At the r2SCAN+rVV10 level, orthorhombic Ni2Si(001) grown on α-B6O(01-12) (remark: this method failed a lab check: work of separation) shows a work of separation of 3.15 J m-2.

According to r2SCAN+rVV10, orthorhombic LaOS(110) grown on rhombohedral LiRhO2(10-14) has a work of separation of 1.33 J m-2, a shortest interfacial contact distance of 2.22 Å and an interface dipole potential step ΔV of -0.683 eV.

At the r2SCAN+rVV10 level, Ni(001) in contact with CaO(001) (remark: this method failed a lab check: a work of adhesion's change between two substrates) shows a work of separation of 1.14 J m-2, a work of adhesion (capped at twice the metal surface energy) of 1.14 J m-2 and a Young's contact angle of 127 degrees. As measured, Ni on CaO has a work of adhesion of 0.697 J/m² (liquid metal, sessile drop).

According to r2SCAN+rVV10, CuZn(110) in contact with NiSi(210) has a work of separation of 2.81 J m-2, a work of adhesion (capped at twice the metal surface energy) of 2.81 J m-2, a Young's contact angle of 42 degrees and a vertical distance across the interface of 1.59 Å.

According to r2SCAN+rVV10, orthorhombic Ru4Si3(001) grown on tetragonal Ga2Te5(101) (remark: this method failed a lab check: work of separation) has a work of separation of 1.94 J m-2.

According to r2SCAN+rVV10, trigonal SrMg2Bi2(0001) grown on cubic HfO2(111) has a work of separation of 0.75 J m-2, a shortest interfacial contact distance of 1.99 Å and an interface dipole potential step ΔV of 0.31 eV.

According to r2SCAN+rVV10, cubic PbSe(100) grown on rhombohedral KLaS2(10-14) has a work of separation of 0.817 J m-2, a shortest interfacial contact distance of 2.90 Å and an interface dipole potential step ΔV of 1.08 eV.

At the r2SCAN+rVV10 level, rhombohedral CsICl2(11-20) grown on orthorhombic P(010) shows a work of separation of 0.272 J m-2, a shortest interfacial contact distance of 3.55 Å and an interface dipole potential step ΔV of 0.0281 eV.

At the r2SCAN+rVV10 level, Pm-3m Ni3Si(100) on R3c LiNbO3(11-20) (remark: this method failed a lab check: work of separation) shows a work of separation of 1.95 J m-2.

At the r2SCAN+rVV10 level, Re(0001) in contact with WSi2(101) (remark: this method failed its lab check) shows a work of separation of 4.39 J m-2, a work of adhesion (capped at twice the metal surface energy) of 4.39 J m-2 and a Young's contact angle of 68 degrees.

According to r2SCAN+rVV10, cubic ScS(100) grown on α-CaF2(110) (remark: this method failed a lab check: work of separation) has a work of separation of 0.884 J m-2.

At the r2SCAN+rVV10 level, hexagonal WC(11-20) grown on trigonal PtSe2(0001) shows a work of separation of 1.40 J m-2, a shortest interfacial contact distance of 2.52 Å and a work function difference (WC minus PtSe2) of -0.207 eV.

At the r2SCAN+rVV10 level, layered hexagonal MgMoN2(0001) grown on orthorhombic OsP2(010), coincidence cell 2 shows a work of separation of 1.61 J m-2, a shortest interfacial contact distance of 2.67 Å and an interface dipole potential step ΔV of -2.19 eV.

At the r2SCAN+rVV10 level, orthorhombic LaGaO3(100) grown on tetragonal BaO2(001) shows a work of separation of 0.793 J m-2, a shortest interfacial contact distance of 2.44 Å and an interface dipole potential step ΔV of 1.05 eV.

At the r2SCAN+rVV10 level, P21/c Pb2O3(100) on Pnma CaSnO3(001) shows a work of separation of 0.921 J m-2, a shortest interfacial contact distance of 2.25 Å and an interface dipole potential step ΔV of 0.274 eV.

According to r2SCAN+rVV10, P3121 BeF2(10-11) on Fd-3m Ge(110) has a work of separation of 0.461 J m-2, a shortest interfacial contact distance of 2.01 Å and an interface dipole potential step ΔV of 0.325 eV.

At the r2SCAN+rVV10 level, monoclinic Cu6Sn5(001) grown on orthorhombic PtSi(011) shows a work of separation of 2.10 J m-2, a shortest interfacial contact distance of 2.38 Å and a work function difference (Cu6Sn5 minus PtSi) of -0.53 eV.

According to r2SCAN+rVV10, Amm2 BaTiO3(100) on Pmc21 InGaN2(100) [wurtzite (11-20)] has a work of separation of 2.69 J m-2, a shortest interfacial contact distance of 1.97 Å and an interface dipole potential step ΔV of 0.53 eV.

According to r2SCAN+rVV10, Pnma GeS(100) on P42/mnm TiO2(100), fit 2 has a work of separation of 0.282 J m-2, a shortest interfacial contact distance of 2.90 Å and an interface dipole potential step ΔV of -0.396 eV.

According to r2SCAN+rVV10, hexagonal Hf(0001) grown on hexagonal PtSn(10-10) has a work of separation of 3.22 J m-2, a shortest interfacial contact distance of 2.68 Å and a work function difference (Hf minus PtSn) of 0.161 eV.

According to r2SCAN+rVV10, orthorhombic Cu3Sn(001) grown on rhombohedral AlF3(11-20) (remark: this method failed a lab check: work of separation) has a work of separation of 0.20 J m-2.

At the r2SCAN+rVV10 level, cubic Sc3InN(111) grown on hexagonal AlN(0001)B, coincidence cell 2 (remark: this method failed a lab check: work of separation) shows a work of separation of 4.20 J m-2.

At the r2SCAN+rVV10 level, fcc Cu(100) grown on orthorhombic Sr2Si(001) (remark: this method failed a lab check: work of separation) shows a work of separation of 1.66 J m-2.

At the r2SCAN+rVV10 level, P41212 SiO2(001) on P-1 HfZrO4(001) [baddeleyite (001)], fit 2 shows a work of separation of 3.17 J m-2, a shortest interfacial contact distance of 1.64 Å and an interface dipole potential step ΔV of 1.27 eV.